Computed values

[GGA-PBEsol] Cd2Zn2S3Se in Cmm2: computed bandgap = 1.13 eV